DFT results

CaRhB4 (space group Cmmm); DFT-r2SCAN; interband ε2 at 0.5 eV: 11; interband ε2 at 0.75 eV: 6.5; interband ε2 at 1 eV: 6.7; interband ε2 at 1.25 eV: 12; interband ε2 at 1.5 eV: 17; interband ε2 at 2 eV: 14
CsYbS2 (space group R-3m, No. 166); r²SCAN+rVV10; interband ε2 at 0.5 eV: 0.74; interband ε2 at 0.75 eV: 6.0; interband ε2 at 1 eV: 2.6; interband ε2 at 1.25 eV: 1.2; interband ε2 at 1.5 eV: 0.90; interband ε2 at 2 eV: 0.91
MnNiZn (space group Imm2); DFT-r2SCAN; interband ε2 at 0.5 eV: 13; interband ε2 at 0.75 eV: 5.7; interband ε2 at 1 eV: 9.9; interband ε2 at 1.25 eV: 11; interband ε2 at 1.5 eV: 10; interband ε2 at 2 eV: 13
LaIr3Ga2 (space group P6/mmm, No. 191); DFT-r2SCAN; interband ε2 at 0.5 eV: 18; interband ε2 at 0.75 eV: 52; interband ε2 at 1 eV: 47; interband ε2 at 1.25 eV: 39; interband ε2 at 1.5 eV: 19; interband ε2 at 2 eV: 14
Cu6AgSn (space group P-6m2, No. 187); DFT-r2SCAN; interband ε2 at 3 eV: 8.5; interband ε2 at 5 eV: 6.1
BaPtSi (space group P2_13, No. 198); DFT-r2SCAN; interband ε2 at 3 eV: 12; interband ε2 at 5 eV: 5.8
Y3Au2In (space group P4/mmm, No. 123); DFT-r2SCAN; interband ε2 at 3 eV: 12; interband ε2 at 5 eV: 6.0
Mg2In (space group Pmmn, No. 59); DFT-r2SCAN; interband ε2 at 3 eV: 7.5; interband ε2 at 5 eV: 1.2